At the r²SCAN+DMFT at 600 K with no U on the anions level, Ti6In2O (C2/m) shows a ∫σ_DMFT(ω)dω/∫σ_band(ω)dω for ħω below 0.5 eV of 98 %, a DMFT-calculated visible light transmission (VLT) through a 10 nm metal layer of 30 %, an α_sol (flat surface, DMFT) of 46.7 %, a DMFT absorption coefficient at 5000 nm of 22.5 per μm, a reflectivity at 5000 nm (DMFT) of 80 % and a paramagnetic gap from the DMFT optics calculation of 0.0 eV.